DFT results

Q: What does r2SCAN+rVV10 give for C24H30N4NiO2 (P-1)?
A: The electron effective mass at 12° from the normal to the ab plane is 24 m_e and the conduction-band effective mass 5° off the ac-plane normal is 47 m_e.

Q: What does r2SCAN+rVV10 give for Cu2PS5 (P1)?
A: The effective mass of electrons in the [10−1] direction is 0.50 m_e, the effective electron mass at 24° to the [111] direction is 2.3 m_e and the electron effective mass at 13° from the b axis is 4.1 m_e.

Task: estimate the r2SCAN+rVV10 result for tetragonal CsAuCl3 perovskite.
Answer: electron effective mass in the ab plane 0.15 m_e

Q: What does r2SCAN+U+rVV10 give for RbLiCrCl6 (C2, no. 5)?
A: The electron effective mass at 2° from the normal to the bc plane is 0.93 m_e, the effective electron mass in the b direction is 5.6 m_e and the conduction-band effective mass at 2° from the c axis is 32 m_e.

Task: estimate the r2SCAN+U result for Mn(HF2)2 (Fddd, no. 70).
Answer: effective electron mass in the a direction 0.51 m_e, effective electron mass in the b direction 0.53 m_e and effective electron mass in the c direction 0.57 m_e

Q: What does r²SCAN give for RbY2Cu3S5 (Cmcm, no. 63)?
A: The effective electron mass in the a direction is 0.32 m_e, the effective electron mass in the c direction is 2.0 m_e and the effective electron mass in the b direction is 2.0 m_e.

Task: estimate the r2SCAN+rVV10 result for C2H5N5 (P31).
Answer: electron effective mass in the ab plane 32 m_e and effective electron mass in the c direction 12 m_e

Q: What does r2SCAN+rVV10 give for K3La3TiS8 (R-3m)?
A: The electron effective mass in the ab plane is 1.3 m_e and the effective electron mass in the c direction is 9.5 m_e.